formula, space group, method, result
Rb2Ag3Cl8, P4/mmm, r²SCAN+rVV10, unit-cell volume 335.1 Å³; number of atoms in the cell 13
CuAlTe2, R-3m, PBE, "unit-cell volume (hexagonal axes, Z = 3) 272.6 Å³"
orthorhombic KSrBiF6, Imm2, HSE06, unit-cell volume 298.1 Å³; number of atoms in the cell 18
tetragonal SrLa2ZnO5, I4/mcm, r2SCAN, unit-cell volume (36 atoms) 533.5 Å³
orthorhombic Fe3CuAl2, Amm2, PBEsol, unit-cell volume (Z = 2) 140.4 Å³; volume per atom 11.70 Å³
rhombohedral Mn3HgS2Se2, R3m, r2SCAN, "unit-cell volume (hexagonal axes, 24 atoms) 600.0 Å³"
tetragonal KBa2GdO4, I-42m, r2SCAN, unit-cell volume 298.9 Å³; number of formula units Z 2; volume per atom 18.68 Å³
CuAu-ordered Ga2PAs, P-4m2, PBE, unit-cell volume 90.38 Å³; number of atoms in the cell 4; volume per atom 22.59 Å³